{"formula": "C13H9BrO", "sg": "P-1", "xc": "r2SCAN+rVV10", "convex hull distance ΔE_hull [meV/atom]": 209, "atomisation energy per atom [eV/atom]": 5.28, "crystal density [g/cm^3]": 1.73}
{"formula": "Ta3VRu2", "sg": "Cmmm", "xc": "r2SCAN", "number of electrons in occupied 5d states per Ta atom": 3.9, "band center ε_5d − EF of occupied Ta states [eV]": -2.97, "number of electrons in occupied 3d states per V atom": 4.0, "band center ε_3d − EF of occupied V states [eV]": -1.46, "number of electrons in occupied 4d states per Ru atom": 7.3, "band center ε_4d − EF of occupied Ru states [eV]": -3.52}
{"formula": "Cs2GeH4", "sg": "P2_1/m, No. 11", "xc": "r2SCAN+rVV10", "number of electrons in occupied 5p states per Cs atom": 6.0, "Cs 5p-band center vs. VBM (occupied states) [eV]": -8.48, "number of electrons in occupied 4s states per Ge atom": 1.5, "Ge 4s-band center vs. VBM (occupied states) [eV]": -7.44, "number of electrons in occupied 4p states per Ge atom": 2.9, "Ge 4p-band center vs. VBM (occupied states) [eV]": -2.50}
{"formula": "CdIn2GeN4", "sg": "I-42m, No. 121", "xc": "DD-RSH-CAM with spin-orbit coupling", "computed Eg [eV]": 1.2}
{"formula": "YIn3S6", "sg": "P21/m", "case": "Mg on Y's site", "xc": "r2SCAN with HSE06 band edges", "ZPL energy for electron capture by the 0 charge state [eV]": 1.39, "lattice relaxation energy for electron capture by the 0 charge state [eV]": 0.63, "mean phonon energy of the q → q − 1 electron-capture transition with q = 0 [meV]": 25, "lower bound on the HR factor for electron capture at charge 0": 25.5, "classical energy barrier to non-radiative electron capture by the defect in charge state 0 [eV]": 0.23, "luminescence band maximum for radiative capture of an electron by the defect with charge 0 [eV]": 0.76}
{"formula": "YBi3O4Se2", "sg": "Amm2, No. 38", "case": "+1% equibiaxial strain in (001), other strain components zero", "xc": "HSE06", "computed Eg (direct) [eV]": 2.556}
{"formula": "Si2N2O", "sg": "Cmc2_1, No. 36", "case": "Al_{Si}–C_{N} pair", "xc": "HSE06", "metastable trap level Et − Ev (+1/0) [eV]": 0.67, "metastable trap depth Ec − Et (+1/0) [eV]": 5.94}
{"formula": "Tl5SbO5", "sg": "Cmc21", "xc": "r2SCAN", "convex hull distance ΔE_hull [meV/atom]": 0.0, "atomisation energy per atom [eV/atom]": 3.51, "crystal density [g/cm^3]": 9.07, "ΔHf (incl. SOC) [eV/atom]": -0.978}
{"formula": "Fr2MgFe(CN)6", "sg": "Fm-3m", "case": "57Fe Mössbauer spectrum", "xc": "r2SCAN", "isomer shift (IS) at the Fe site relative to α-Fe [mm/s]": -0.18, "quadrupole splitting ΔEQ of Fe [mm/s]": 0.00}
{"formula": "CsHgAlSe3", "sg": "C2/c, No. 15", "xc": "r2SCAN", "crystal density [g/cm^3]": 4.93, "energy relative to the most stable decomposition products [meV/atom]": 33, "atomisation energy per atom [eV/atom]": 3.04}
{"formula": "Ba3Lu2O7", "sg": "I4/mmm", "case": "+2% biaxial strain in the (110) plane, other dimensions held", "xc": "MACE-MPA-0 (machine-learned potential)", "remark": "without LO-TO splitting", "highest Γ-point phonon frequency [cm^-1]": 496}
{"formula": "K2RuBr6", "sg": "Fm-3m, No. 225", "xc": "PBEsol", "c44 [GPa]": 9.13, "largest on-site spin moment [Bohr magnetons]": 1.321, "νH": 0.321, "vL (polycrystal) [km/s]": 2.448, "shear sound speed (polycrystalline) [km/s]": 1.256, "Debye characteristic temperature from elastic data [K]": 136.1}
{"formula": "MgGeO3 ilmenite", "case": "Li_{Mg} center", "xc": "r2SCAN with HSE06 band edges", "remark": "further charges may be stable", "number of unpaired electrons in the 0 charge state": 1, "number of unpaired electrons in the -1 charge state": 0.00}
{"formula": "GdAgO2", "sg": "P6_3/mmc, No. 194", "xc": "r2SCAN", "separation of the two highest valence bands in the VBM spin channel [eV]": 0.00}
{"formula": "La3SnO6", "sg": "R-3", "xc": "HSE06", "computed Eg^dir [eV]": 3.42, "computed SOC-corrected band gap [eV]": 3.29, "computed spin-orbit-corrected direct band-gap energy [eV]": 3.41}
{"formula": "Be3CdSeTe3", "sg": "R3m, No. 160", "xc": "PBEsol", "lowest optical-branch frequency at the BZ center (negative for an imaginary mode) [cm^-1]": 32.13}
{"formula": "ZnZr8N4", "sg": "I4/m", "xc": "r2SCAN", "ωp [eV]": 2.37, "Fermi-surface rms average of vF [×10⁵ m/s]": 2.39, "resistivity–mean free path product (ρλ) [×10⁻¹⁶ Ω m²]": 23.6, "minimum unscreened plasma frequency [eV]": 1.69, "max. plasma freq. [eV]": 3.35, "figure of merit ρλ along the optimal transport axis [×10⁻¹⁶ Ω m²]": 12.9}
{"formula": "Eu3Ga2As4", "sg": "C2/c, No. 15", "xc": "r2SCAN+rVV10", "magnetic moment per atom [Bohr magnetons per atom]": 2.3}
{"formula": "Sr2CaTe3", "sg": "P-3m1, No. 164", "case": "T/K = 300", "xc": "r2SCAN+rVV10", "median mean free path Λ of thermal energy carriers [nm]": 28, "median speed of heat-carrying phonons [km/s]": 1.8, "median heat-carrier lifetime [ps]": 15}
{"formula": "PdPt3Ga4", "sg": "R3, No. 146", "xc": "r2SCAN", "mean Bader charge on palladium atoms [e]": -0.43, "mean Bader charge on platinum atoms [e]": -0.86, "mean Bader charge on gallium atoms [e]": 0.76}
{"formula": "defect chalcopyrite ZnGa2S4", "case": "N_{S} center", "xc": "r2SCAN with HSE06 band edges", "trap level Et − Ev (0/-1) [eV]": 1.38, "trap depth Ec − Et (0/-1) [eV]": 2.16}
{"formula": "Sr2Co2O5", "sg": "Pm, No. 6", "xc": "r2SCAN+U", "partial DOS of Sr 4d states at EF per eV and Sr atom": 0.003, "partial DOS of Co 3d states at EF per eV and Co atom": 0.12, "partial DOS of O 2p states at EF per eV and O atom": 0.064}
{"formula": "ZnS(110) [F-43m]/SiO2(10-10) [P3_221] heterointerface", "xc": "r2SCAN+rVV10 with HSE06 band edges", "ΔEv (ZnS relative to SiO2) [eV]": 2.48, "ΔEc (ZnS relative to SiO2) [eV]": -1.99, "measured": "the interface of SiO2 with ZnS: valence band offset = 2.8 eV (ZnS's edge is the higher, (111) face)"}
{"formula": "VCu", "sg": "P21/m", "xc": "r2SCAN", "crystal density [g/cm^3]": 7.52}